PBEsol run on Pb4Te3S (Pm-3m) finished: conventional cell volume = 254.2 Å³, number of atoms in the cell = 8, volume per atom = 31.78 Å³
r2SCAN run on LaY3V4O16 (C222) finished: cell volume V (Z = 2) = 661.0 Å³
TM run on AlCuRu₂ (Pmmm) finished: unit-cell volume = 51.64 Å³, number of atoms in the cell = 4
PET-OMat-S+D3(BJ) (machine-learned potential) run on W2Mo2S7Se (P3m1) finished: unit cell volume = 214.0 Å³, number of atoms in the cell = 12
rigid-ion Morse (force field) run on TiMnO₃-I finished: cell volume (hexagonal axes, Z = 6) = 336.5 Å³, volume per atom = 11.22 Å³
PET-MAD-S 1.6 (machine-learned potential) run on K₂Fr₂OBrCl (I4mm) finished: unit cell volume (14 atoms) = 502.9 Å³, volume per atom = 35.92 Å³
vdW-DF-cx run on NbTe3 (P21/m) finished: unit-cell volume (8 atoms) = 211.4 Å³
r2SCAN run on AuY (Cmcm) finished: conventional cell volume = 190.3 Å³, number of formula units Z = 4
rev-vdW-DF2 run on MoSeTe (Pm) finished: cell volume (12 atoms) = 275.7 Å³, volume per atom = 22.98 Å³
PET-OMat-S+D3(BJ) (machine-learned potential) run on Hf₂P₂S (P3̄m1) finished: volume of the unit cell (5 atoms) = 87.62 Å³
r2SCAN+U run on CuLu₂O₄ (I4/mmm) finished: cell volume (14 atoms) = 164.4 Å³, volume per atom = 11.74 Å³
r2SCAN+rVV10 run on Pb₂Rb₂S₃ (C2/c) finished: volume of the conventional unit cell = 893.5 Å³, number of formula units Z = 4